Simulation summary

r2SCAN+U and HSE06 gives cubic Ba2FeO6Ta in Fm-3m a max. polar LO freq. of 685 cm-1.

r2SCAN+U and HSE06 predicts that SrFe(SeO4)2 in P-1 has a max. polar LO freq. of 914 cm-1.

r2SCAN and HSE06 gives hexagonal F3Pu in P63/mmc a max. polar LO freq. of 458 cm-1.

r2SCAN and r2SCAN+rVV10 gives monoclinic Se6Sn2Te in C2/m a max. polar LO freq. of 252 cm-1.

r2SCAN and r2SCAN+rVV10 predicts that KAlH4P4O14 in P-1 has a max. polar LO freq. of 3038 cm-1.

r²SCAN gives hexagonal Cl3NPr4S3 in P63mc a max. polar LO freq. of 541 cm-1.

r²SCAN predicts that monoclinic Na2O6SnTe in P21/c has a max. polar LO freq. of 814 cm-1.

r2SCAN and r2SCAN+rVV10 predicts that rhombohedral S2Sn in R-3m has a max. polar LO freq. of 361 cm-1.